crystal	symmetry	theory	total spin moment [μB per formula unit]
CaCo₂SiP	I4mm	DFT-r2SCAN	0.00